Computed values

r²SCAN+rVV10 gives the (017) surface of Sr3Cu4Ge4 (Immm) a workfunction of 3.50 eV.
HSE06+D3(BJ) predicts that a sheet of TaWS3Se (Pm) (2 layers) (remark: doubtful) has a workfunction of 5.74 eV.
r2SCAN meta-GGA predicts that the (010) surface of AgSbTe (Pnma, no. 62) has a workfunction of 4.97 eV.
r2SCAN meta-GGA predicts that the (100) surface of Fe5Si3 (Im-3m, no. 229) (a half layer of Fe termination above FeSi3) has a workfunction of 4.08 eV.